formula & space group & system & functional & remark & result \\
\hline
GaPH4Cl4 & #88 & - & r2SCAN+rVV10 & - & electron density-of-states effective mass 0.57 m_e; CB effective density of states at 300 K 1.1e+19 cm⁻³; gap to the next-higher conduction band 0.83 eV; hole effective mass 6.0 m_e; DOS effective mass m*_DOS (holes) 9.6 m_e; effective valence band density of states (300 K) 7.5e+20 cm⁻³ \\
CoOs(NH3)6(SCN)6 & #2 & - & r2SCAN+rVV10 & - & nearest-neighbour bond length d(N–H) 1.02 Å; nearest-neighbour bond length d(C–N) 1.17 Å; nearest-neighbour bond length d(C–S) 1.66 Å; nearest-neighbour bond length d(Co–N) 1.95 Å; nearest-neighbour bond length d(Os–S) 2.36 Å \\
chalcopyrite zinc silicon nitride & - & - & r²SCAN & - & calculated min. direct gap 3.91 eV \\
RhAgGeS4 & #74 & at 600 K & r²SCAN & - & intragrain lattice thermal conductivity along a for a grain size of 100 nm 1.7 W/m-K; phonon thermal conductivity in the b direction inside one 100 nm grain 1.9 W/m-K; intragrain lattice thermal conductivity along c for a grain size of 100 nm 1.6 W/m-K \\
LiGdC2O6 & #15 & - & r²SCAN & - & magnetic moment on the gadolinium atom 6.90 μ_B \\
InAgTeSe & #24 & holes & r2SCAN + spin-orbit coupling & The undoped crystal's own electrons and holes change the coefficient by 10 μV/K or more up to 10¹⁸ per cm³ at 600 K and up to 10¹⁹ at 900 K, and the second set's often at heavier doping and lower temperature too. Those values, of which some even have their sign reversed, hang on the gap, and on giving electrons and holes the same relaxation time. r2SCAN usually makes a gap too narrow. HSE06 gives these bands a gap of 0.81 eV & highest power factor normalised by the relaxation time at 600 K with a Seebeck coefficient of magnitude no less than 100 microvolts per K 18 ×10¹⁰ W/(m K² s) \\
B-ditantalum pentoxide & - & B at an interstitial site & r2SCAN with HSE06 band edges & further charges may be stable & mean energy of the phonons coupled to hole capture by a centre of charge +2 95 meV \\
yttrium monoaluminate & #74 & -1% uniaxial strain along [100] & DD-r2SCANH+SOC & - & calculated smallest direct gap 7.232 eV \\
La2CoAgZn & P4/mmm & - & r²SCAN & - & volume per atom 25.0 Å³/atom \\
Sn2In3CoY3 & #189 & - & r²SCAN & - & magnetization M 0.00 μB per atom \\
LaInS3 & Pnma & Sn on In's site & r2SCAN with HSE06 band edges & - & number of unpaired electrons in the +1 charge state 0.00; number of unpaired electrons in the 0 charge state 1; number of unpaired electrons in the -1 charge state 0.00 \\
Ca2SrO3 & #71 & - & r²SCAN & - & conduction-band effective mass 0.41 m_e \\